{"compound": "Ruddlesden–Popper Sr3V2O7", "space_group": "I4/mmm", "method": "GGA-PBE", "unit-cell volume [Å³]": 304.4, "number of formula units Z": 2}